Compound & Symmetry & Method & Ordinary refractive index & Index of refraction for c-polarized light \\
\hline
Al2SiTe & I-42d, #122 & r2SCAN & 3.120 & 3.097 \\
Rb4CdV5O15Cl & P4 & r2SCAN & 1.885 & 1.667 \\